Cs2Na2ZnAs2 (R-3m) by r2SCAN+rVV10 => mean Bader basin volume (Cs) 40.8 Å³, mean Bader basin volume (Na) 13.1 Å³, mean Bader basin volume (Zn) 34.7 Å³, mean Bader basin volume (As) 51.6 Å³
FeCu6O8 (Fm-3m) by r2SCAN+U => mean Bader basin volume (Cu) 13.7 Å³, mean Bader basin volume (Fe) 7.9 Å³, mean Bader basin volume (O) 11.5 Å³
Mn3Ag4O8 (R32) by r2SCAN+U => mean Bader basin volume (Ag) 17.1 Å³, mean Bader basin volume (Mn) 6.8 Å³, mean Bader basin volume (O) 11.0 Å³
CuIrTiSc (F-43m) by r2SCAN meta-GGA => mean Bader basin volume (Sc) 9.8 Å³, mean Bader basin volume (Ti) 10.3 Å³, mean Bader basin volume (Ir) 26.4 Å³, mean Bader basin volume (Cu) 16.0 Å³